Formula & Space group & Method & Remark & Electronic density of states near the Fermi level (within about 0.4 eV) [states/eV per atom] \\
\hline
AgPt & P4/mmm & vdW-DF-cx & doubtful & 0.642 \\